Computed values

| formula | space group | theory | conventional cell volume (16 atoms) [Å³] |
|---|---|---|---|
| Pd3Al | I4/mcm | r²SCAN | 232.8 |